ZrGe₃Si₂N₈ (#6) by MACE-MPA-0 (machine-learned potential) => volume of the unit cell (14 atoms) 178.7 Å³
B₅N₄As (#82) by GFN1-xTB (tight binding) => volume of the unit cell 145.0 Å³, number of atoms in the cell 20, volume per atom 7.250 Å³
chromium titanium telluride (Cr₂TiTe₄) (#12) by DFT-r2SCAN => unit cell volume 355.6 Å³, number of atoms in the cell 14
Cd5Hg3S7Te (Cm) by DFT-HSE06 => unit cell volume 858.5 Å³, number of formula units Z 2
copper monochloride (#87) by DFT-r2SCAN => cell volume 368.0 Å³, number of atoms in the cell 16
iron hafnium oxide (FeHfO₃) (#148) by PET-OMat-S (machine-learned potential) => unit cell volume (hexagonal axes) 363.3 Å³, number of formula units Z 6
zirconium zinc nitride (Zr₂ZnN) (#63) by DFT-r2SCAN => unit cell volume (16 atoms) 249.7 Å³
AlB2P2As (I-4m2) by WC => unit-cell volume 180.0 Å³, number of formula units Z 2
Zn₃Bi₂ intermetallic (#224) by DFT-r2SCAN => unit cell volume 272.8 Å³, number of atoms in the cell 10
B₅PAs₃Sb (#160) by DFT-HSE06 => cell volume V (hexagonal axes) 420.3 Å³, number of atoms in the cell 30, volume per atom 14.01 Å³
BeWN2 (P63mc) by DFT-r2SCAN => unit cell volume 70.96 Å³, number of atoms in the cell 8, volume per atom 8.870 Å³
manganous fluoride (#125) by DFT-r2SCAN => volume of the conventional unit cell 138.4 Å³, number of atoms in the cell 12, volume per atom 11.53 Å³
half-Heusler ScPtSb (#216) by DFT-PBEsol => volume of the conventional unit cell 250.8 Å³, number of atoms in the cell 12
Cd₄Te₃Se (#215) by bond-order (force field) => conventional cell volume 258.5 Å³, number of formula units Z 1
WAl intermetallic (#129) by BLYP => unit-cell volume 64.35 Å³, number of formula units Z 2
Cd₃HgMg₄S₂Se₆ (#8) by DFT-HSE06 => volume of the conventional unit cell 857.6 Å³, number of formula units Z 2
rubidium magnesium arsenide (RbMgAs) (#129) by DFT-r2SCAN => unit cell volume 172.1 Å³, number of atoms in the cell 6
Lu2In3P5 (P3m1) by r2SCAN+rVV10 => unit cell volume (Z = 8) 1882 Å³, volume per atom 23.52 Å³
nickel gallium oxide (Ni₂Ga₂O₅) (#51) by r2SCAN+U => unit cell volume 359.6 Å³, number of atoms in the cell 36
marcasite iron ditelluride (#58) by DFT-PBEsol => unit cell volume 122.2 Å³, number of atoms in the cell 6
CuO (P4/nmm) by rev-vdW-DF2 => cell volume V 47.27 Å³, number of formula units Z 2
Pb2HfTiO6 (I4mm) by DFT-r2SCAN => unit-cell volume 265.3 Å³, number of formula units Z 2, volume per atom 13.27 Å³
Ag₃SiSe₄ (#121) by r2SCAN+rVV10 => cell volume (Z = 2) 393.8 Å³
Rb2OsF6 (Fm-3m) by DFT-PBEsol => volume of the conventional unit cell (Z = 4) 640.6 Å³, volume per atom 17.79 Å³